* SrZrxHf1−xO3 (x = 0.125) (No. 62), random alloy: HSE06 hybrid DFT theoretical Eg 5.87 eV